- hcp Cd, -2.25% axial strain in the [11-20] direction: rSCAN DOS near E_F (about ±0.2 eV) 0.227 states/eV per atom, σ (uniaxial, tension positive) -0.257 GPa
- La-Mg-Bi compound LaMg2Bi2 [P-3m1]: r²SCAN+rVV10 maximum ρλ over the transport axes 163 ×10⁻¹⁶ Ω m²
- Sn6SiGe5 [Cm]: GFN1-xTB (tight binding) bulk modulus 67 GPa
- MnSe2O5 [C2/c], neutral Se self-interstitial (Se_i), 32-atom cell, chemical potentials of the pure elements: DFT (PBEsol) formation enthalpy 2.58 eV